Simulation summary

BaSrTiTe2Se2 in No. 4 / PBEsol / volume of the conventional unit cell (Z = 2): 454.5 Å³
YAuSi in No. 186 / AM05 / volume of the conventional unit cell (6 atoms): 119.3 Å³
InGaAl2Sb4 in No. 16 / PBEsol / volume of the conventional unit cell: 191.2 Å³ / number of formula units Z: 1
Sr2Pb4TeSe5 in No. 12 / PBEsol / volume of the conventional unit cell (24 atoms): 716.6 Å³
Hf2ZrNbN4 in No. 47 / PBEsol / volume of the conventional unit cell: 89.81 Å³ / number of formula units Z: 1
Nb6N7 in No. 148 / PBEsol / volume of the conventional unit cell (hexagonal axes): 425.9 Å³ / number of atoms in the cell: 39 / volume per atom: 10.92 Å³
3C-metallic silver / MACE-MPA-0 (machine-learned potential) / volume of the conventional unit cell (4 atoms): 72.07 Å³
SrY2Rh9 in No. 166 / r2SCAN / volume of the conventional unit cell (hexagonal axes): 626.8 Å³ / number of atoms in the cell: 36
NaCl-type barium monosulfide / PBEsol / volume of the conventional unit cell (Z = 4): 256.7 Å³ / volume per atom: 32.08 Å³
Ba2FeRuO6 in No. 225 / r²SCAN+U / volume of the conventional unit cell (40 atoms): 516.8 Å³
NaMo2(P2O7)2 in No. 1 / r²SCAN+U / volume of the conventional unit cell (Z = 1): 275.3 Å³
TiNbTa4C6 in No. 12 / optB88-vdW / volume of the conventional unit cell (Z = 2): 263.9 Å³ / volume per atom: 10.99 Å³
Ta5Au7 in C2/m / MACE-MPA-0 (machine-learned potential) / volume of the conventional unit cell: 417.9 Å³ / number of formula units Z: 2
PdPtF6 in No. 148 / PBE / volume of the conventional unit cell (hexagonal axes, 24 atoms): 345.8 Å³
yttrium dialuminide in No. 227 / PET-MAD-S 1.6 (machine-learned potential) / volume of the conventional unit cell: 486.7 Å³ / number of formula units Z: 8 / volume per atom: 20.28 Å³
ZnAgSb in No. 129 / PET-OMat-S (machine-learned potential) / volume of the conventional unit cell: 125.6 Å³ / number of formula units Z: 2
BaHoFe4O7 in No. 1 / r²SCAN+U / volume of the conventional unit cell: 179.4 Å³ / number of atoms in the cell: 13
Ti2CoCu in P4mm / PBEsol / volume of the conventional unit cell (Z = 1): 53.15 Å³
LiTiZn2 in No. 225 / PBEsol / volume of the conventional unit cell: 227.4 Å³ / number of atoms in the cell: 16
Cs2Cd2AsBi in P4mm / TM / volume of the conventional unit cell (6 atoms): 203.1 Å³
C12H24CdCl6N4O2 in No. 2 / r²SCAN+rVV10 / volume of the conventional unit cell (Z = 1): 510.1 Å³
Ba2RuTaO6 in Fm-3m / MACE-MPA-0 (machine-learned potential) / volume of the conventional unit cell (Z = 4): 553.2 Å³
C4H6ClLiO6 in No. 2 / r²SCAN+rVV10 / volume of the conventional unit cell (Z = 2): 353.5 Å³
LuRhIn in No. 62 / r2SCAN / volume of the conventional unit cell (Z = 4): 243.1 Å³
Na3As-type Rb3As in P63/mmc / PBEsol+D3 / volume of the conventional unit cell (Z = 2): 324.1 Å³
ordered Cs2S0.5Te0.5 in No. 166 / PBEsol (remark: doubtful: it relaxed to a cell whose proportions differ from the given one's by over 8%) / volume of the conventional unit cell (hexagonal axes): 893.9 Å³ / number of atoms in the cell: 18
TaNb2 in I4/mmm / PBEsol / volume of the conventional unit cell: 105.3 Å³ / number of atoms in the cell: 6 / volume per atom: 17.56 Å³
BaScPt2Zn in No. 119 / r²SCAN+SOC / volume of the conventional unit cell (Z = 2): 221.7 Å³
Sn2Ge7Si in P1 / r2SCAN / volume of the conventional unit cell (10 atoms): 247.3 Å³ / volume per atom: 24.73 Å³
Ge7C in Pmm2 / GFN1-xTB (tight binding) / volume of the conventional unit cell (Z = 1): 169.1 Å³ / volume per atom: 21.13 Å³
NbMo2S3Se3 in No. 156 / rev-vdW-DF2 / volume of the conventional unit cell (9 atoms): 175.1 Å³
Y3Ir4Sn4 in No. 71 / r2SCAN / volume of the conventional unit cell (Z = 2): 475.9 Å³ / volume per atom: 21.63 Å³